DFT results

| formula | functional | remark | result |
|---|---|---|---|
| Ta₀.₈₉Hf₀.₁₁O₂.₄₅ glass | r2SCAN+rVV10 | a learned potential made the glass; this method failed its lab check; its conductivities tend to be low | Allen-Feldman thermal conductivity (600 K) 0.770 W/(m K) |
| Si₀.₆₅La₀.₃₅O₁.₈₂ glass | r2SCAN+rVV10 | a learned potential made the glass; this method failed its lab check; its conductivities tend to be low | Allen-Feldman thermal conductivity (100 K) 0.348 W/(m K); Allen-Feldman thermal conductivity (150 K) 0.459 W/(m K); Allen-Feldman thermal conductivity (200 K) 0.536 W/(m K); Allen-Feldman thermal conductivity (250 K) 0.592 W/(m K); Allen-Feldman thermal conductivity (400 K) 0.692 W/(m K); Allen-Feldman thermal conductivity (500 K) 0.728 W/(m K) |
| In₀.₆₄Hf₀.₁₉Si₀.₁₇O₁.₆₈ glass | r2SCAN+rVV10 | a learned potential made the glass; this method failed its lab check; its conductivities tend to be low | Allen-Feldman thermal conductivity (100 K) 0.398 W/(m K); Allen-Feldman thermal conductivity (150 K) 0.518 W/(m K); Allen-Feldman thermal conductivity (200 K) 0.600 W/(m K); Allen-Feldman thermal conductivity (250 K) 0.657 W/(m K); Allen-Feldman thermal conductivity (400 K) 0.747 W/(m K); Allen-Feldman thermal conductivity (500 K) 0.774 W/(m K) |
| Hf₀.₆₅La₀.₁₉Ti₀.₁₆O₁.₉ glass | r2SCAN+rVV10 | a learned potential made the glass; this method failed its lab check; its conductivities tend to be low | Allen-Feldman thermal conductivity (100 K) 0.403 W/(m K); Allen-Feldman thermal conductivity (150 K) 0.558 W/(m K); Allen-Feldman thermal conductivity (200 K) 0.676 W/(m K); Allen-Feldman thermal conductivity (250 K) 0.761 W/(m K); Allen-Feldman thermal conductivity (400 K) 0.898 W/(m K); Allen-Feldman thermal conductivity (500 K) 0.940 W/(m K) |
| silicon calcium oxynitride glass (Ca/(Si+Ca) = 0.21, N/(N+O) = 0.18) | r2SCAN+rVV10 | a learned potential made the glass; this method failed its lab check; its conductivities tend to be low | Allen-Feldman thermal conductivity (100 K) 0.419 W/(m K); Allen-Feldman thermal conductivity (150 K) 0.588 W/(m K); Allen-Feldman thermal conductivity (200 K) 0.705 W/(m K); Allen-Feldman thermal conductivity (250 K) 0.789 W/(m K); Allen-Feldman thermal conductivity (400 K) 0.939 W/(m K); Allen-Feldman thermal conductivity (500 K) 0.993 W/(m K) |
| N-Si glass (45 at.% Si, balance N, 3.016 g/cc) | r2SCAN+rVV10 | a learned potential made the glass; this method failed its lab check; its conductivities tend to be low | Allen-Feldman thermal conductivity (100 K) 0.518 W/(m K); Allen-Feldman thermal conductivity (150 K) 0.851 W/(m K); Allen-Feldman thermal conductivity (200 K) 1.11 W/(m K); Allen-Feldman thermal conductivity (250 K) 1.30 W/(m K); Allen-Feldman thermal conductivity (400 K) 1.63 W/(m K); Allen-Feldman thermal conductivity (500 K) 1.74 W/(m K) |
| In₀.₄₉Sn₀.₃₉Si₀.₁₂O₁.₇₅ glass | r2SCAN+rVV10 | a learned potential made the glass; this method failed its lab check; its conductivities tend to be low | Allen-Feldman thermal conductivity (600 K) 0.831 W/(m K) |
| amorphous Al69Si31 oxynitride with 32% N | r2SCAN+rVV10 | a learned potential made the glass; this method failed its lab check; its conductivities tend to be low | Allen-Feldman thermal conductivity (100 K) 0.517 W/(m K); Allen-Feldman thermal conductivity (150 K) 0.823 W/(m K); Allen-Feldman thermal conductivity (200 K) 1.06 W/(m K); Allen-Feldman thermal conductivity (250 K) 1.23 W/(m K); Allen-Feldman thermal conductivity (400 K) 1.53 W/(m K); Allen-Feldman thermal conductivity (500 K) 1.63 W/(m K) |
| Hf₀.₈₄Ti₀.₁₆Ox glass | r2SCAN+rVV10 | a learned potential made the glass; this method failed its lab check; its conductivities tend to be low | Allen-Feldman thermal conductivity (600 K) 1.04 W/(m K) |
| Hf₀.₅₃Zr₀.₃₄Ti₀.₁₃O₂ glass | r2SCAN+rVV10 | a learned potential made the glass; this method failed its lab check; its conductivities tend to be low | Allen-Feldman thermal conductivity (100 K) 0.421 W/(m K); Allen-Feldman thermal conductivity (150 K) 0.598 W/(m K); Allen-Feldman thermal conductivity (200 K) 0.731 W/(m K); Allen-Feldman thermal conductivity (250 K) 0.828 W/(m K); Allen-Feldman thermal conductivity (400 K) 0.985 W/(m K); Allen-Feldman thermal conductivity (500 K) 1.03 W/(m K) |
| In₀.₅₄Al₀.₂₅W₀.₁₂Zn₀.₀₉O₁.₆₄ glass | r2SCAN+rVV10 | a learned potential made the glass; this method failed its lab check; its conductivities tend to be low | Allen-Feldman thermal conductivity (600 K) 0.808 W/(m K) |
| Ge₀.₄₄Se₀.₂₆Te₀.₁₉In₀.₁₁ glass | r2SCAN+rVV10 | a learned potential made the glass; this method failed its lab check; its conductivities tend to be low | Allen-Feldman thermal conductivity (100 K) 0.177 W/(m K); Allen-Feldman thermal conductivity (150 K) 0.189 W/(m K); Allen-Feldman thermal conductivity (200 K) 0.194 W/(m K); Allen-Feldman thermal conductivity (250 K) 0.196 W/(m K); Allen-Feldman thermal conductivity (400 K) 0.199 W/(m K); Allen-Feldman thermal conductivity (500 K) 0.199 W/(m K) |